compound, symmetry, case, functional, result
YNi7O12, Im-3, -, HSE06, calculated band gap in one spin channel 3.06 eV
K2InCl5·H2O, "Pnma, no. 62", -, r2SCAN, conduction-band effective mass 0.55 m_e
ordered MgTe0.25Se0.75, "R-3m, no. 166", -, r²SCAN+rVV10, compression modulus 63 GPa
(01-12)-oriented calcite-type scandium orthoborate surface, "R-3c, no. 167", "terminated by a half-occupied layer of BO, with O beneath, from the bulk band edges", HSE06, conduction band minimum below the vacuum level 2.95 eV